Crystal, Space group, Theory, Remark, Unit cell volume [Å³], Number of atoms in the cell, Volume per atom [Å³]
La2AsN, P4/mmm, GGA-PBEsol, -, 95.10, 4, 23.78
Co2Pd2Ni5, #12, HISS, doubtful: the cell isn't fully relaxed, 233.8, 18, 12.99